defect stannite zinc indium selenide | r²SCAN+rVV10 | E above hull 0.0 meV/atom | E_coh per atom 3.28 eV per atom | ρ_calc 5.39 g/cc; vs experiment: ZnIn2Se4 (tetragonal, I-4): density 5.443 g/cm³ (calculated from measured lattice constants)
PtHf₁₂Sn₃O₃₂ (platinum hafnium tin oxide) [C2, no. 5] | r2SCAN | net magnetic moment μ 0.00 μ_B/atom
Hf₂TiIr₃ intermetallic [Immm, no. 71] | r2SCAN | bare Drude plasma energy 3.78 eV | lowest unscreened intraband plasma energy over electric-field directions 2.58 eV | lowest plasmon energy 15.57 eV | solar absorptance of an opaque sample 46 % | T_lum (film thickness 10 nm) 20 % | bandwidth of hyperbolic dispersion 0.00 eV
LaRuPtGe₂ (lanthanum ruthenium platinum germanide) [P4/nmm, no. 129] | r2SCAN | absorption cross section per unit volume of a small sphere in water from 400 to 700 nm 17 μm²/μm³ | absorption cross section per unit volume of a small sphere in water from 700 to 1350 nm 5.6 μm²/μm³
Be₂PN₃ [Cmc2₁, no. 36], (110) facet, top layer BePN₂, then BeN | r2SCAN | γ_surf 2.28 J/m²
TiIrSi [Pnma] | r2SCAN | imaginary dielectric function ε_2 (interband only) at 0.5 eV 25 | imaginary dielectric function ε_2 (interband only) at 0.75 eV 14 | imaginary dielectric function ε_2 (interband only) at 1 eV 24 | imaginary dielectric function ε_2 (interband only) at 1.25 eV 27 | imaginary dielectric function ε_2 (interband only) at 1.5 eV 28 | imaginary dielectric function ε_2 (interband only) at 2 eV 23
Ce₂AcUS₈ (cerium actinium uranium sulfide) [Pmmm, no. 47] | r2SCAN | E above hull 76 meV/atom | E_coh per atom 5.36 eV per atom | ρ_calc 5.69 g/cc | spin-orbit-corrected formation energy per atom -1.982 eV per atom
SrCuSn₂ intermetallic [Cmcm, no. 63] | r2SCAN | one-dimensional rms displacement of Sr atoms at 0 K 0.046 Å | one-dimensional rms displacement of Cu atoms at 0 K 0.050 Å | one-dimensional rms displacement of Sn atoms at 0 K 0.041 Å
V₂H (divanadium hydride) [C2/m, no. 12] | r2SCAN | mean imaginary part of the interband dielectric function from 800 to 2500 nm 29
Cu₂CdSnSTe₃ [Cm, no. 8], P = 1.5 GPa | PBEsol | DOS near E_F (about ±0.2 eV) 0.045 states/eV per atom
Ga₅P₄Sb [Imm2, no. 44], (100) biaxial strain, ε = +0.5% | HSE06 | lowest optical phonon frequency at Γ (imaginary shown as negative) 64.69 cm^-1
Si2(CN2)N2 [Aea2], Ti on C's site | r²SCAN with HSE06 band edges | charge-state transition level (2+/+) referenced to the VBM 0.01 eV | charge-state transition level (2+/+) under the CBM 5.76 eV | charge-state transition level (+/0) referenced to the VBM 1.64 eV | charge-state transition level (+/0) under the CBM 4.14 eV | charge-state transition level (0/-) referenced to the VBM 4.25 eV | charge-state transition level (0/-) under the CBM 1.52 eV
LiIr₂Sn₂ intermetallic [Pmmn, no. 59] | r2SCAN | volume 18.1 Å^3/atom
K2Cm2Ti3O10 [I4/mmm] | r2SCAN | main component V_zz of the EFG tensor at K 1.38 ×10²¹ V/m² | electric field gradient asymmetry η at the potassium nucleus 0.00 | magnitude of C_Q(K) 2.01 MHz | max. NQR freq. (K) 1.00 MHz
LuAsO3 [Pnma] | HSE06 | calculated band gap E_g 3.96 eV
ZrNbIr₁₀ intermetallic [C2/m, no. 12] | PET-MAD-S 1.6 (machine-learned potential) | E_f -0.42 eV per atom
Ga3AlN4 [P-43m], (110) surface, ending in GaAlN2 over Ga2N2, from the bulk band edges | HSE06 | surface ionization potential 6.58 eV
Ta₂NbB₂ (tantalum niobium boride) [P4/mbm, no. 127] | r2SCAN | bare Drude plasma energy 4.77 eV | lowest unscreened intraband plasma energy over electric-field directions 4.37 eV | lowest plasmon energy 22.93 eV | solar absorptance of an opaque sample 43 % | T_lum (film thickness 10 nm) 21 % | bandwidth of hyperbolic dispersion 0.00 eV
Ti3Pd4Au [Pmma] | r2SCAN | Ti–Pd nearest-neighbor distance 2.68 Å | Pd–Au nearest-neighbor distance 2.78 Å
FeRu intermetallic [P4/mmm, no. 123] | r2SCAN | calculated band gap E_g 0.00 eV
Sc₃Ru₂Au intermetallic [Cmmm, no. 65] | PBEsol (remark: without LO-TO splitting) | maximum zone-center phonon frequency (no LO-TO splitting) 280 cm^-1
La₂BiCuS₅ (lanthanum bismuth copper sulfide) [Pnma, no. 62], (100) facet, top layer S, then Bi | r2SCAN | γ_surf 0.68 J/m²
SrYCuTe2S [Cmcm] | HSE06 + spin-orbit coupling | thermoelectric power of the undoped crystal at 600 K -48 μV K⁻¹ | thermoelectric power of the undoped crystal at 900 K -42 μV K⁻¹
RbAcSe₂ (rubidium actinium selenide) [P6₃/mmc, no. 194], lattice parameters set to RbAcTe₂ values | EV93 | average electronic part of the relative permittivity 4.148 | orientationally averaged refractive index in the long-wavelength limit 2.037 | extraordinary minus ordinary refractive index -0.238
Co₂V₃W(PO₄)₆ [P1, no. 1] | r²SCAN+U | magnetic moment on the tungsten atom -0.45 μ_B
HfMn intermetallic [Fd-3m, no. 227] | r2SCAN | volume dependence of the magnetic moment, ∂ln m/∂ln V 1.53 | inverse volume compressibility 97.7 GPa
amorphous In76Sn17Hf7 oxide | r²SCAN+rVV10 (remark: a learned potential made the glass; this method failed its lab check; its conductivities tend to be low) | thermal conductivity (Allen-Feldman, 300 K) 0.783 W/mK | thermal diffusivity α at 300 K 0.319 mm²/s
amorphous molybdenum-niobium alloy (64 at.% Mo and 36 at.% Nb) | r2SCAN (remark: a learned potential made the glass) | harmonic lattice specific heat C_V at 100 K 0.170 J g⁻¹ K⁻¹ | harmonic lattice specific heat C_V at 150 K 0.213 J g⁻¹ K⁻¹ | harmonic lattice specific heat C_V at 200 K 0.233 J g⁻¹ K⁻¹ | harmonic lattice specific heat C_V at 250 K 0.243 J g⁻¹ K⁻¹ | harmonic lattice specific heat C_V at 300 K 0.249 J g⁻¹ K⁻¹ | harmonic lattice specific heat C_V at 400 K 0.255 J g⁻¹ K⁻¹
SmAgF4 [I41/amd] | r2SCAN | ρ_calc 6.23 g/cc | energy relative to the most stable decomposition products 51 meV/atom
Rb₂La₆SnGeTe₆ [Fm-3m, no. 225] | r²SCAN+rVV10 | volume 35.5 Å^3/atom
CaPtSn₄ intermetallic [P2₁/m, no. 11] | r2SCAN | imaginary dielectric function ε_2 (interband only) at 3 eV 13 | imaginary dielectric function ε_2 (interband only) at 5 eV 6.2
SnZnSe₂ (tin zinc selenide) [P6₃mc, no. 186] | rVV10 (remark: doubtful: the gap is so narrow that the bands may be inverted) | effective mass of electrons 0.27 m₀